| formula | space group | method | result | expt. |
|---|---|---|---|---|
| V4Al41 | F-43m | r²SCAN | energy above hull 31 meV/atom; cohesive energy 3.78 eV/atom; states at Fermi level 0.39 per eV per atom; unenhanced Sommerfeld coefficient 41.0 mJ/(mol K²); density 2.95 g/cm³ | - |
| PdCu5Zn4 | C2/m | r²SCAN | energy above hull 26 meV/atom; cohesive energy 3.11 eV/atom; states at Fermi level 0.29 per eV per atom; unenhanced Sommerfeld coefficient 6.8 mJ/(mol K²); density 9.03 g/cm³ | - |
| Ti4PTe5 | C2/m | r²SCAN | energy above hull 50 meV/atom; cohesive energy 4.24 eV/atom; states at Fermi level 0.44 per eV per atom; unenhanced Sommerfeld coefficient 10.3 mJ/(mol K²); density 6.02 g/cm³; formation energy with spin-orbit coupling -0.893 eV/atom | - |
| Fe2VTe3 | P21/m | r2SCAN+rVV10 | energy above hull 31 meV/atom; cohesive energy 3.99 eV/atom; states at Fermi level 0.18 per eV per atom; unenhanced Sommerfeld coefficient 2.52 mJ/(mol K²); density 6.20 g/cm³; formation energy with spin-orbit coupling -0.270 eV/atom | - |
| Lu5NiPb3 | P6_3/mcm | r²SCAN | energy above hull 12 meV/atom; cohesive energy 4.42 eV/atom; states at Fermi level 0.65 per eV per atom; unenhanced Sommerfeld coefficient 13.86 mJ/(mol K²); density 11.48 g/cm³; formation energy with spin-orbit coupling -0.572 eV/atom | - |
| Y3CuAl3 | C2/m | r²SCAN | energy above hull 30 meV/atom; cohesive energy 4.31 eV/atom; states at Fermi level 0.63 per eV per atom; unenhanced Sommerfeld coefficient 10.43 mJ/(mol K²); density 4.28 g/cm³ | - |
| Y2Pd3Ag2 | C2/m | r²SCAN | energy above hull 59 meV/atom; cohesive energy 4.38 eV/atom; states at Fermi level 0.47 per eV per atom; unenhanced Sommerfeld coefficient 7.84 mJ/(mol K²); density 8.60 g/cm³ | - |
| HoMn6Ge6 | P6/mmm | r²SCAN | energy above hull 23 meV/atom; states at Fermi level 0.25 per eV per atom; unenhanced Sommerfeld coefficient 7.5 mJ/(mol K²); density 8.20 g/cm³; net moment without 4f moments 0.00 μB per formula unit | - |
| Co3B | Pnma | r²SCAN | energy above hull 36 meV/atom; cohesive energy 5.20 eV/atom; states at Fermi level 0.78 per eV per atom; unenhanced Sommerfeld coefficient 7.36 mJ/(mol K²); density 8.43 g/cm³ | Sommerfeld coefficient = 21.148 mJ/(mol K²), density = 8.131 g/cm³ (X-ray) |
| Sc2NiP2 | P6_3/mmc | r²SCAN | energy above hull 19 meV/atom; cohesive energy 5.32 eV/atom; states at Fermi level 0.35 per eV per atom; unenhanced Sommerfeld coefficient 4.10 mJ/(mol K²); density 4.29 g/cm³ | - |
| Nb4C2SbS | P-6m2 | r²SCAN | energy above hull 39 meV/atom; cohesive energy 6.52 eV/atom; states at Fermi level 0.45 per eV per atom; unenhanced Sommerfeld coefficient 8.48 mJ/(mol K²); density 7.69 g/cm³; formation energy with spin-orbit coupling -0.712 eV/atom | - |
| Ba2Cu2SbP | P-6m2 | r2SCAN+rVV10 | energy above hull 41 meV/atom; cohesive energy 4.00 eV/atom; states at Fermi level 0.16 per eV per atom; unenhanced Sommerfeld coefficient 2.28 mJ/(mol K²); density 5.91 g/cm³; formation energy with spin-orbit coupling -0.826 eV/atom | - |
| Ba6AuN3 | P21/m | r2SCAN+rVV10 | energy above hull 39 meV/atom; cohesive energy 3.81 eV/atom; states at Fermi level 0.33 per eV per atom; unenhanced Sommerfeld coefficient 7.8 mJ/(mol K²); density 5.62 g/cm³; formation energy with spin-orbit coupling -0.645 eV/atom | - |
| BaIrAl9 | P6_3/mmc | r²SCAN | energy above hull 0.0 meV/atom; cohesive energy 4.18 eV/atom; states at Fermi level 0.36 per eV per atom; unenhanced Sommerfeld coefficient 9.5 mJ/(mol K²); density 4.56 g/cm³; formation energy with spin-orbit coupling -0.403 eV/atom | - |
| La2CoCu3 | Pmm2 | r²SCAN | energy above hull 76 meV/atom; cohesive energy 4.13 eV/atom; states at Fermi level 0.64 per eV per atom; unenhanced Sommerfeld coefficient 9.00 mJ/(mol K²); density 7.13 g/cm³ | - |
| HfTa3Ga2 | Fmm2 | r²SCAN | energy above hull 21 meV/atom; cohesive energy 6.34 eV/atom; states at Fermi level 0.51 per eV per atom; unenhanced Sommerfeld coefficient 7.14 mJ/(mol K²); density 13.77 g/cm³; formation energy with spin-orbit coupling -0.364 eV/atom | - |